Mg4MnPt15 (#123); r2SCAN meta-GGA; mean Bader basin volume (Mg) 4.9 Å³; mean Bader basin volume (Mn) 9.5 Å³; mean Bader basin volume (Pt) 18.2 Å³
Tl2HgCl2 (#63); r2SCAN+rVV10; mean Bader basin volume (Tl) 28.2 Å³; mean Bader basin volume (Hg) 31.0 Å³; mean Bader basin volume (Cl) 27.2 Å³
YScSn (P4/nmm); r2SCAN meta-GGA; mean Bader basin volume (Y) 20.7 Å³; mean Bader basin volume (Sc) 15.5 Å³; mean Bader basin volume (Sn) 43.4 Å³
Ca2AsN3 (#64); r2SCAN meta-GGA; mean Bader basin volume (Ca) 12.3 Å³; mean Bader basin volume (As) 9.2 Å³; mean Bader basin volume (N) 16.2 Å³
K2CdPuS4 (P2/m); r2SCAN+rVV10; mean Bader basin volume (K) 20.6 Å³; mean Bader basin volume (Cd) 17.4 Å³; mean Bader basin volume (Pu) 18.9 Å³; mean Bader basin volume (S) 30.7 Å³
MgZrCdTl (#47); r2SCAN meta-GGA; mean Bader basin volume (Mg) 7.2 Å³; mean Bader basin volume (Zr) 19.4 Å³; mean Bader basin volume (Cd) 27.6 Å³; mean Bader basin volume (Tl) 31.9 Å³
Li2UBr6 (#12); r2SCAN+U; mean Bader basin volume (Li) 4.0 Å³; mean Bader basin volume (U) 20.2 Å³; mean Bader basin volume (Br) 40.0 Å³
C6H4N2O4 (#14); r2SCAN+rVV10; mean Bader basin volume (C) 10.4 Å³; mean Bader basin volume (H) 5.2 Å³; mean Bader basin volume (O) 15.5 Å³; mean Bader basin volume (N) 6.9 Å³
Mg4Pt3 (#166); r2SCAN meta-GGA; mean Bader basin volume (Mg) 5.9 Å³; mean Bader basin volume (Pt) 32.6 Å³
CsKCdCl4 (#11); r2SCAN+rVV10; mean Bader basin volume (Cs) 38.9 Å³; mean Bader basin volume (K) 21.6 Å³; mean Bader basin volume (Cd) 19.2 Å³; mean Bader basin volume (Cl) 36.3 Å³
Rh5ZnIn4 (#123); r2SCAN meta-GGA; mean Bader basin volume (Rh) 17.6 Å³; mean Bader basin volume (Zn) 11.3 Å³; mean Bader basin volume (In) 14.6 Å³
La4GaSn3 (#25); r2SCAN meta-GGA; mean Bader basin volume (La) 27.0 Å³; mean Bader basin volume (Ga) 31.0 Å³; mean Bader basin volume (Sn) 37.1 Å³
CuAsO3 (Pmma); r2SCAN+rVV10; mean Bader basin volume (Cu) 11.1 Å³; mean Bader basin volume (As) 10.0 Å³; mean Bader basin volume (O) 13.4 Å³
V2CrPd9 (#123); r2SCAN meta-GGA; mean Bader basin volume (V) 10.1 Å³; mean Bader basin volume (Cr) 10.9 Å³; mean Bader basin volume (Pd) 16.1 Å³
C12H17IO3 (#4); r2SCAN+rVV10; mean Bader basin volume (C) 8.2 Å³; mean Bader basin volume (H) 6.4 Å³; mean Bader basin volume (O) 15.5 Å³; mean Bader basin volume (I) 48.2 Å³
CaPtAl4 (#63); r2SCAN meta-GGA; mean Bader basin volume (Ca) 13.5 Å³; mean Bader basin volume (Pt) 37.1 Å³; mean Bader basin volume (Al) 15.4 Å³
Ti8MoAl2 (#12); r2SCAN meta-GGA; mean Bader basin volume (Ti) 14.2 Å³; mean Bader basin volume (Mo) 26.2 Å³; mean Bader basin volume (Al) 22.4 Å³
Sc2Hf2Zr3 (#12); r2SCAN meta-GGA; mean Bader basin volume (Sc) 14.9 Å³; mean Bader basin volume (Hf) 27.7 Å³; mean Bader basin volume (Zr) 25.4 Å³
InCr2Te4 (#227); r2SCAN+rVV10; mean Bader basin volume (In) 26.1 Å³; mean Bader basin volume (Cr) 12.9 Å³; mean Bader basin volume (Te) 37.6 Å³
C10H10Cl2 (#4); r2SCAN+rVV10; mean Bader basin volume (C) 9.5 Å³; mean Bader basin volume (H) 6.2 Å³; mean Bader basin volume (Cl) 29.7 Å³
Ba2PtAuAs2 (#187); r2SCAN+rVV10; mean Bader basin volume (Ba) 26.0 Å³; mean Bader basin volume (Pt) 27.3 Å³; mean Bader basin volume (Au) 27.2 Å³; mean Bader basin volume (As) 25.7 Å³
Na2MgZr2Te6 (C2/m); r2SCAN+rVV10; mean Bader basin volume (Na) 9.9 Å³; mean Bader basin volume (Mg) 6.7 Å³; mean Bader basin volume (Zr) 15.1 Å³; mean Bader basin volume (Te) 46.3 Å³
SrAg2In (#62); r2SCAN meta-GGA; mean Bader basin volume (Sr) 21.0 Å³; mean Bader basin volume (Ag) 27.1 Å³; mean Bader basin volume (In) 26.0 Å³
Ta5Ru6Zn (#65); r2SCAN meta-GGA; mean Bader basin volume (Ta) 13.2 Å³; mean Bader basin volume (Ru) 17.7 Å³; mean Bader basin volume (Zn) 11.3 Å³
C4H10N12O2 (Cc); r2SCAN+rVV10; mean Bader basin volume (C) 6.4 Å³; mean Bader basin volume (H) 3.0 Å³; mean Bader basin volume (O) 13.6 Å³; mean Bader basin volume (N) 13.8 Å³
Sc2Ni2Si3 (#63); r2SCAN meta-GGA; mean Bader basin volume (Sc) 10.7 Å³; mean Bader basin volume (Ni) 13.7 Å³; mean Bader basin volume (Si) 17.9 Å³
Chevrel-phase MnMo6Se8 (R-3); r2SCAN meta-GGA; mean Bader basin volume (Mn) 15.3 Å³; mean Bader basin volume (Mo) 14.0 Å³; mean Bader basin volume (Se) 26.1 Å³
LaNiZn (#189); r2SCAN meta-GGA; mean Bader basin volume (La) 22.2 Å³; mean Bader basin volume (Ni) 18.9 Å³; mean Bader basin volume (Zn) 18.2 Å³
Sc3OsAl3Si2 (#189); r2SCAN meta-GGA; mean Bader basin volume (Sc) 11.2 Å³; mean Bader basin volume (Os) 38.1 Å³; mean Bader basin volume (Al) 8.0 Å³; mean Bader basin volume (Si) 29.2 Å³
anti-PbCl2-type Rb2Te; r2SCAN+rVV10; mean Bader basin volume (Rb) 33.2 Å³; mean Bader basin volume (Te) 68.5 Å³
TiPN3 (#38); r2SCAN meta-GGA; mean Bader basin volume (Ti) 8.1 Å³; mean Bader basin volume (P) 3.7 Å³; mean Bader basin volume (N) 16.6 Å³
Ta3Ni20B6 (#225); r2SCAN meta-GGA; mean Bader basin volume (Ta) 12.5 Å³; mean Bader basin volume (Ni) 10.4 Å³; mean Bader basin volume (B) 7.2 Å³